DFT results

Within r2SCAN+rVV10 with HSE06 band edges, InGa<sub>3</sub>N<sub>4</sub>(010) [wurtzite (11-20)] contacted by ZrIr<sub>3</sub>(100) (remark: this method failed a lab check: a barrier's change between two metals on one substrate) is found to have a barrier height Φ<sub>Bn</sub> of 0.93 eV and a barrier height Φ<sub>Bp</sub> of 1.25 eV. Within r2SCAN+rVV10, monoclinic Br<sub>8</sub>NpPb<sub>2</sub>Rb (P2/m) is found to have a Np magnetic moment of 3.75 Bohr magnetons. Within r2SCAN meta-GGA, hexagonal ordered BaGe<sub>2.5</sub>Si<sub>1.5</sub>O<sub>9</sub> (P-6) (remark: signs depend on the cell's orientation) is found to have an electro-optical coefficient r22 of -1.01 pm/V and an electro-optical coefficient r11 of -0.06 pm/V. rhombohedral erbium trialuminide (R-3m) was studied in r2SCAN meta-GGA, where its perceptual lightness L* equals 83, its color coordinate a* equals 1, its b* (CIELAB color) equals 0.00 and its CIELAB chroma C* equals 1. Within HSE06 hybrid DFT, an interstitial Ti atom in a-O-Al (40 at.% Al, balance O) (mean over sites) (remark: this method failed its lab check; a learned potential made the glass) is found to have a charge-state transition level (+2/+3) referenced to the VBM of 3.01 eV, a charge-state transition level (+2/+3) under the CBM of 2.46 eV, a charge-state transition level (+1/+2) referenced to the VBM of 4.14 eV, a charge-state transition level (+1/+2) under the CBM of 1.33 eV, a charge-state transition level (0/+1) referenced to the VBM of 4.60 eV and a charge-state transition level (0/+1) under the CBM of 0.87 eV. Within r2SCAN meta-GGA, orthorhombic dicalcium germanide is found to have a one-dimensional r.m.s. amplitude of vibration of calcium atoms at 298 K of 0.118 Å and a one-dimensional r.m.s. amplitude of vibration of germanium atoms at 298 K of 0.107 Å. Within r2SCAN meta-GGA, ZrMn4B2 (Cmmm) is found to have an occupation n_4d per Zr atom of 3.0, a DOS-weighted average of E − E<sub>F</sub> over occupied Zr 4d states of -2.99 eV, an occupation n_3d per Mn atom of 5.7, a DOS-weighted average of E − E<sub>F</sub> over occupied Mn 3d states of -2.88 eV, an occupation n_2p per B atom of 2.8 and a DOS-weighted average of E − E<sub>F</sub> over occupied B 2p states of -3.60 eV. Within r2SCAN meta-GGA, tetragonal ordered HgGe<sub>0.5</sub>Si<sub>0.5</sub>As<sub>2</sub> (I-4) (+2% uniaxial strain along [001]) is found to have a mean strain normal to the load axis of -0.687 %. Within r2SCAN meta-GGA, monoclinic Ge<sub>3</sub>NiZr<sub>3</sub> (C2/m) is found to have a modulus of rigidity (G) of 82.1 GPa, an E-modulus of 207 GPa, a transverse contraction ratio of 0.26, a theoretical density of 7.50 g/cm³, a bulk modulus B of 145 GPa and a universal anisotropic index of 0.37. Sr6P3N (R-3) (at 600 K) was studied in r2SCAN+rVV10, where its cubic-to-harmonic force ratio in percent at classical thermal displacements equals 25, its 100 × τ<sub>4ph</sub>⁻¹/τ<sub>total</sub>⁻¹ for heat-carrying modes equals 12 and its percentage of κ<sub>lat</sub> carried by phonon coherences equals 22. Within r2SCAN+U, monoclinic BrCl<sub>2</sub>Np (Cc) is found to have a hull distance of 87 meV atom⁻¹ and a theoretical density of 4.57 g/cm³. trigonal Ba<sub>3</sub>MgO<sub>9</sub>Ru<sub>2</sub> (P-3m1) (at 300 K) was studied in r2SCAN meta-GGA, where its 50% quantile of the κ<sub>L</sub>-weighted phonon frequency distribution for a 100 nm grain size equals 82 cm-1 and its 90% quantile of the κ<sub>L</sub>-weighted phonon frequency distribution for a 100 nm grain size equals 237 cm-1. tetragonal Hf<sub>3</sub>Ir<sub>2</sub>Rh (P4/mmm) was studied in r2SCAN meta-GGA, where its modulus of rigidity (G) equals 52.6 GPa, its E-modulus equals 146 GPa, its transverse contraction ratio equals 0.38, its theoretical density equals 16.3 g/cm³, its bulk modulus B equals 210 GPa and its universal anisotropic index equals 1.8. Within PBEsol+DMFT, monoclinic Fe<sub>3</sub>Ir<sub>8</sub>(100) surface (C2/m) (4.1 Å film) is found to have a largest local d moment surviving at long times in the paramagnet of 2.221 Bohr magnetons and a largest instantaneous d-shell moment m<sub>inst</sub> of 2.595 Bohr magnetons. tetragonal LaN<sub>2</sub>PaTe (I4mm) (at 300 K) was studied in r2SCAN meta-GGA, where its lattice thermal conductivity κ<sub>L</sub> equals 7.9 W m-1 K-1, its isotopically pure lattice thermal conductivity equals 8.1 W m-1 K-1, its lattice thermal conductivity of a polycrystal with 100 nm grains equals 6.2 W m-1 K-1, its thermal diffusivity α (lattice only) equals 4.7 mm²/s, its isochoric heat capacity Cv equals 1.68 MJ/(m³ K) and its heat-capacity-weighted relative anharmonic linewidth (% of phonon frequency) equals 1.3. Within r2SCAN meta-GGA, monoclinic Ge<sub>3</sub>N<sub>3</sub>Nb<sub>2</sub>Ti<sub>4</sub> (C2/c) is found to have a minimum titanium–nitrogen bond distance d<sub>min</sub> of 2.06 Å, a minimum niobium–nitrogen bond distance d<sub>min</sub> of 2.16 Å and a minimum titanium–germanium bond distance d<sub>min</sub> of 2.70 Å. Within HSE06+SOC, holes in SrYCuTe2Se (Cmcm) is found to have a Seebeck coefficient S at T = 300 K and doping concentration 1e+18 cm⁻³ of 384 uV/K, a Seebeck coefficient S at T = 300 K and doping concentration 1e+19 cm⁻³ of 206 uV/K, a Seebeck coefficient S at T = 300 K and doping concentration 1e+20 cm⁻³ of 102 uV/K and a Seebeck coefficient S at T = 300 K and doping concentration 1e+21 cm⁻³ of 26 uV/K. Within r2SCAN meta-GGA, trigonal Al<sub>8</sub>Mg<sub>3</sub>Y (P3m1) is found to have a mean Bader effective charge Q<sub>B</sub> of Y of 1.37 e, a mean Bader effective charge Q<sub>B</sub> of Mg of 1.52 e and a mean Bader effective charge Q<sub>B</sub> of Al of -0.74 e. Within r2SCAN+rVV10 shifted to the HSE06 gap, Lu2CBr2 (R-3m) is found to have a calculated energy difference ΔE (absorption onset minus band gap) of 0.22 eV, a photon energy at which the direct absorption coefficient reaches 10 μm⁻¹ of 1.86 eV, an optical absorption coefficient for vertical transitions at a wavelength of 589 nm of 19 per μm and a maximum theoretical PV efficiency for a 0.5-micrometer-thick absorber (direct absorption only) of 22.8 %. orthorhombic CuRu<sub>5</sub>Zr<sub>6</sub> (Immm) was studied in r2SCAN meta-GGA, where its absorption cross section per unit volume of a small sphere in water from 400 to 700 nm equals 11 μm²/μm³ and its absorption cross section per unit volume of a small sphere in water from 700 to 1350 nm equals 4.8 μm²/μm³. Within r2SCAN meta-GGA, monoclinic Al<sub>3</sub>CaO<sub>7</sub>Y (P2<sub>1</sub>) is found to have a bulk modulus B<sub>0</sub> of 123 GPa. Rb2ScTe3O12 (R-3m) was studied in r2SCAN meta-GGA, where its heat of formation equals -1.61 eV/atom. tetragonal Ni<sub>6</sub>VZn (P4/mmm) was studied in r2SCAN meta-GGA, where its mean Bader effective charge Q<sub>B</sub> of V equals 1.17 e, its mean Bader effective charge Q<sub>B</sub> of Ni equals -0.25 e and its mean Bader effective charge Q<sub>B</sub> of Zn equals 0.31 e. tetragonal Be<sub>4</sub>CdTe<sub>5</sub> (I-4) (temperature: 300) was studied in r2SCAN+rVV10, where its LTC in the direction of easiest heat flow at 300 K from the phonon Boltzmann equation at the r2SCAN level equals 12.03 W m-1 K-1, its direction-averaged phonon thermal conductivity of the isotopically pure crystal at 300 K from the Boltzmann transport equation with r2SCAN equals 12.75 W m-1 K-1, its four-phonon contribution to the total scattering rate of heat-carrying phonons at 300 K (BTE, r2SCAN) equals 7.0 %, its κ-weighted median phonon MFP (r2SCAN, BTE, 300 K) equals 191.5 nm, its lattice thermal conductivity κ<sub>a</sub> at 300 K from r2SCAN BTE calculations equals 12.03 W m-1 K-1 and its κ<sub>ph</sub>(300 K) parallel to b from the Peierls–Boltzmann equation at the r²SCAN level equals 12.03 W m-1 K-1. Within r2SCAN+rVV10, monoclinic niobium triselenide(10-2) surface (P2<sub>1</sub>/m) (remark: perhaps lowered by a distortion) is found to have a surface formation energy of 0.33 J/m². TiC on Ge(111) was studied in r2SCAN with HSE06 band edges (remark: this method failed its lab check), where its barrier height Φ<sub>Bn</sub> equals 0.70 eV and its barrier height Φ<sub>Bp</sub> equals -0.05 eV. Within r2SCAN+rVV10 shifted to the HSE06 gap, trigonal Cl<sub>6</sub>InNdPb (P-31c) is found to have a static refractive index n(0) of 1.91, a clamped-ion dielectric permittivity ε(∞) of 3.64, a 589 nm refractive index of 1.97, a Δn(λ → ∞) of 0.051, a double refraction for 589 nm light of 0.055 and a reciprocal dispersive power of 19. TaIr3Ga2 (P4/mmm) was studied in r2SCAN meta-GGA, where its bulk modulus B<sub>0</sub> equals 269 GPa. Within r2SCAN meta-GGA, tetragonal Ga<sub>2</sub>InZn<sub>2</sub> (I4/mmm) is found to have a mean Bader effective charge Q<sub>B</sub> of Zn of -0.13 e, a mean Bader effective charge Q<sub>B</sub> of In of 0.34 e and a mean Bader effective charge Q<sub>B</sub> of Ga of -0.04 e. tetragonal Au<sub>3</sub>IrY<sub>4</sub> (P4/mmm) was studied in r2SCAN meta-GGA, where its mean Bader effective charge Q<sub>B</sub> of Y equals 1.72 e, its mean Bader effective charge Q<sub>B</sub> of Ir equals -1.94 e and its mean Bader effective charge Q<sub>B</sub> of Au equals -1.65 e. CaCu2F9 (P321) was studied in r2SCAN meta-GGA, where its volume per atom equals 12.5 Å3/atom. Within r2SCAN meta-GGA, tetragonal Hf<sub>3</sub>InPd<sub>4</sub> (P4/mmm) is found to have a 5d-projected local density of states at the Fermi level per eV per hafnium atom of 1.10, a 4d-projected local density of states at the Fermi level per eV per palladium atom of 0.28, a 5s-projected local density of states at the Fermi level per eV per indium atom of 0.037 and a 5p-projected local density of states at the Fermi level per eV per indium atom of 0.37.